Calculated properties

DFT-r2SCAN predicts that cubic C4 Ta3 Ti1 (space group No. 221) has a 300 K volume of 10.98 A^3/atom, a ρ(300 K) of 12.07 g/cm^3, a static bulk modulus of 322 GPa, an inverse compressibility at 0 K of 316 GPa, an inverse compressibility at room temperature of 313 GPa and an isobaric heat capacity at room temperature of 149.6 J/(mol K).

DFT-r2SCAN predicts that Ta3Cr (space group P4/mmm) has an E_hull of 81 meV per atom, a cohesive energy E_c of 6.77 eV per atom, a density of states at the Fermi energy of 1.04 per eV per atom, a γ_bare of 9.80 mJ/(mol K²), a density of 15 g/cm^3 and an energy of formation including the spin-orbit interaction of 0.066 eV per atom.

DFT-r2SCAN predicts that hexagonal As1 Hf1 Sb1 Ti1 (space group No. 187) has an E_hull of 2 meV per atom, a cohesive energy E_c of 5.00 eV per atom, a density of states at the Fermi energy of 0.34 per eV per atom, a γ_bare of 3.24 mJ/(mol K²), a density of 8.61 g/cm^3 and an energy of formation including the spin-orbit interaction of -0.884 eV per atom.

DFT-r2SCAN predicts that monoclinic Cu1 Zn13 (space group No. 12) has an E_hull of 28 meV per atom, a cohesive energy E_c of 1.64 eV per atom, a density of states at the Fermi energy of 0.24 per eV per atom, a γ_bare of 8.1 mJ/(mol K²) and a density of 7.68 g/cm^3.